DFT results

formula & symmetry & method & result \\
\hline
Na$_{2}$TlSnBr$_{6}$ & R3 & r²SCAN+rVV10 & nearest-neighbour bond length d(Sn–Br) 2.78 Å; nearest-neighbour bond length d(Na–Br) 2.90 Å; nearest-neighbour bond length d(Tl–Br) 3.17 Å \\
Ba$_{2}$CaPuO$_{6}$ & C2/m & DFT (r2SCAN) & nearest-neighbour bond length d(Pu–O) 2.06 Å; nearest-neighbour bond length d(Ca–O) 2.31 Å; nearest-neighbour bond length d(Ba–O) 2.70 Å \\
BaSrAg$_{2}$H$_{6}$ & C2/c & DFT (r2SCAN) & nearest-neighbour bond length d(Ag–H) 1.74 Å; nearest-neighbour bond length d(Sr–H) 2.41 Å; nearest-neighbour bond length d(Ba–H) 2.64 Å \\
V6WMo3 & P21/m & DFT (r2SCAN) & nearest-neighbour bond length d(V–Mo) 2.59 Å; V–V nearest-neighbor distance 2.62 Å; nearest-neighbour bond length d(V–W) 2.63 Å \\
Tl$_{2}$CdI$_{2}$Cl$_{2}$ & I4/mmm & r²SCAN+rVV10 & nearest-neighbour bond length d(Cd–Cl) 2.58 Å; nearest-neighbour bond length d(Cd–I) 2.95 Å; nearest-neighbour bond length d(Tl–Cl) 3.44 Å \\
Cs3Sr2PuO6 & C2/m & r²SCAN+U & nearest-neighbour bond length d(Pu–O) 2.18 Å; nearest-neighbour bond length d(Sr–O) 2.56 Å; nearest-neighbour bond length d(Cs–O) 3.00 Å \\
Ti$_{4}$As$_{3}$ & I$\bar{4}$3d & DFT (r2SCAN) & nearest-neighbour bond length d(Ti–As) 2.58 Å \\
AgSbO(SeO3)2 & Cmcm & r²SCAN+rVV10 & nearest-neighbour bond length d(Se–O) 1.66 Å; nearest-neighbour bond length d(Sb–O) 1.93 Å; nearest-neighbour bond length d(Ag–O) 2.44 Å \\
Heusler Ru2TiGa & Fm-3m & DFT (r2SCAN) & nearest-neighbour bond length d(Ru–Ga) 2.62 Å; nearest-neighbour bond length d(Ru–Ti) 2.62 Å \\
RbNiBr$_{3}$ & P6$_{3}$/mmc & r²SCAN+U+rVV10 & nearest-neighbour bond length d(Ni–Br) 2.56 Å; nearest-neighbour bond length d(Rb–Br) 3.64 Å \\
Sr$_{3}$Ir$_{3}$Si$_{2}$ & Pnma & DFT (r2SCAN) & nearest-neighbour bond length d(Ir–Si) 2.40 Å; nearest-neighbour bond length d(Sr–Ir) 2.86 Å \\
C$_{13}$H$_{11}$Cl$_{3}$O$_{2}$S$_{4}$Zn & P$\bar{1}$ & r²SCAN+rVV10 & nearest-neighbour bond length d(H–C) 1.08 Å; nearest-neighbour bond length d(C–O) 1.29 Å; C–C nearest-neighbor distance 1.37 Å; nearest-neighbour bond length d(C–S) 1.68 Å; nearest-neighbour bond length d(C–Cl) 1.77 Å; nearest-neighbour bond length d(Zn–O) 1.96 Å \\
Sc$_{2}$Pd$_{3}$Ag$_{4}$ & C2/m & DFT (r2SCAN) & nearest-neighbour bond length d(Sc–Pd) 2.72 Å; Ag–Ag nearest-neighbor distance 2.78 Å; nearest-neighbour bond length d(Pd–Ag) 2.81 Å \\
Fe15GaGe4 & P4/mmm & DFT (r2SCAN) & Fe–Fe nearest-neighbor distance 2.58 Å; nearest-neighbour bond length d(Fe–Ga) 2.58 Å; nearest-neighbour bond length d(Fe–Ge) 2.58 Å \\
Ni$_{3}$RuSi$_{4}$ & Pm & DFT (r2SCAN) & nearest-neighbour bond length d(Ni–Si) 2.28 Å; nearest-neighbour bond length d(Ru–Si) 2.34 Å \\
YInTeSe & R3m & r²SCAN+rVV10 & nearest-neighbour bond length d(Y–Se) 2.84 Å; nearest-neighbour bond length d(Y–Te) 3.12 Å; nearest-neighbour bond length d(In–Te) 3.25 Å \\
CsSO$_{3}$Cl & P2$_{1}$/c & DFT (r2SCAN) & nearest-neighbour bond length d(S–O) 1.44 Å; nearest-neighbour bond length d(S–Cl) 2.15 Å; nearest-neighbour bond length d(Cs–O) 3.14 Å \\
Ba$_{2}$WO$_{5}$ & Pnma & DFT (r2SCAN) & nearest-neighbour bond length d(W–O) 1.83 Å; nearest-neighbour bond length d(Ba–O) 2.62 Å \\
Pt$_{3}$IrS$_{8}$ & R$\bar{3}$m & r²SCAN+rVV10 & nearest-neighbour bond length d(Ir–S) 2.37 Å; nearest-neighbour bond length d(Pt–S) 2.38 Å \\
Ba$_{2}$Sn$_{8}$Sb & P$\bar{1}$ & DFT (r2SCAN) & Sn–Sn nearest-neighbor distance 3.01 Å; nearest-neighbour bond length d(Sn–Sb) 3.18 Å; nearest-neighbour bond length d(Ba–Sb) 3.57 Å \\
BaAu$_{6}$Al$_{2}$Sn$_{2}$ & P$\bar{1}$ & DFT (r2SCAN) & nearest-neighbour bond length d(Au–Al) 2.49 Å; nearest-neighbour bond length d(Au–Sn) 2.77 Å; nearest-neighbour bond length d(Ba–Au) 3.41 Å \\
TlBi$_{4}$F$_{13}$ & I$\bar{4}$ & DFT (r2SCAN) & nearest-neighbour bond length d(Bi–F) 2.18 Å; nearest-neighbour bond length d(Tl–F) 2.66 Å \\
CaLaMg$_{2}$Au$_{4}$ & R$\bar{3}$m & DFT (r2SCAN) & nearest-neighbour bond length d(Mg–Au) 2.78 Å; nearest-neighbour bond length d(Ca–Au) 3.02 Å; nearest-neighbour bond length d(La–Au) 3.14 Å \\
V$_{4}$Cr$_{3}$Rh & P4/mmm & DFT (r2SCAN) & nearest-neighbour bond length d(V–Cr) 2.54 Å; nearest-neighbour bond length d(V–Rh) 2.58 Å \\
Sr$_{2}$Au$_{5}$Ga$_{2}$ & P4/mmm & DFT (r2SCAN) & nearest-neighbour bond length d(Au–Ga) 2.57 Å; Au–Au nearest-neighbor distance 3.14 Å; nearest-neighbour bond length d(Sr–Au) 3.14 Å \\
Ca5Zn2Sn & I4/mcm & DFT (r2SCAN) & Zn–Zn nearest-neighbor distance 2.47 Å; nearest-neighbour bond length d(Ca–Zn) 3.19 Å; nearest-neighbour bond length d(Ca–Sn) 3.35 Å \\
TiZnGa & P$\bar{6}$m2 & DFT (r2SCAN) & nearest-neighbour bond length d(Zn–Ga) 2.42 Å; nearest-neighbour bond length d(Ti–Zn) 2.84 Å \\
Nb$_{3}$Ru$_{2}$Ir & Cmmm & DFT (r2SCAN) & nearest-neighbour bond length d(Nb–Ru) 2.73 Å; nearest-neighbour bond length d(Nb–Ir) 2.78 Å \\
LaCu$_{2}$Sb$_{2}$ & Cmcm & DFT (r2SCAN) & Cu–Cu nearest-neighbor distance 2.50 Å; nearest-neighbour bond length d(Cu–Sb) 2.65 Å; Sb–Sb nearest-neighbor distance 3.09 Å; nearest-neighbour bond length d(La–Sb) 3.29 Å \\
LaMgNiAl & Cmc2$_{1}$ & DFT (r2SCAN) & nearest-neighbour bond length d(La–Ni) 2.60 Å; nearest-neighbour bond length d(Mg–Ni) 2.60 Å; nearest-neighbour bond length d(Ni–Al) 2.61 Å \\
PtGaGe & F-43m & DFT (r2SCAN) & nearest-neighbour bond length d(Pt–Ga) 2.58 Å; nearest-neighbour bond length d(Pt–Ge) 2.58 Å \\
W4MoCr5 & P4/mmm & DFT (r2SCAN) & nearest-neighbour bond length d(Mo–Cr) 2.60 Å; nearest-neighbour bond length d(W–Cr) 2.61 Å \\